Calculated properties

r2SCAN+rVV10 run on vanadium fluoride V₂F₅ (C2/c, #15) finished: maximum magnetic moment on an individual atom = 1.86 Bohr magnetons, saturation magnetic polarisation Js = 0.71 T, magnitude of the spin polarisation of the Fermi-level density of states = 100 %, energetic preference for ferromagnetism over the lowest-lying alternative ordering = 9 meV per magnetic atom
r2SCAN+U run on magnesium iron oxide MgFe₃O₆ (R3, #146) finished: maximum magnetic moment on an individual atom = 3.88 Bohr magnetons, saturation magnetic polarisation Js = 0.46 T, magnitude of the spin polarisation of the Fermi-level density of states = 100 %, energetic preference for ferromagnetism over the lowest-lying alternative ordering = -121 meV per magnetic atom
DFT-HSE06 run on CaFeO2 (I41/amd) finished: maximum magnetic moment on an individual atom = 3.36 Bohr magnetons, saturation magnetic polarisation Js = 0.00 T, energetic preference for ferromagnetism over the lowest-lying alternative ordering = -37 meV per magnetic atom
DFT-r2SCAN run on HfTiAs (Pnma) (remark: the magnetic order is undecided) finished: maximum magnetic moment on an individual atom = 0.16 Bohr magnetons, saturation magnetic polarisation Js = 0.05 T, magnitude of the spin polarisation of the Fermi-level density of states = 40 %, energetic preference for ferromagnetism over the lowest-lying alternative ordering = 0.0 meV per magnetic atom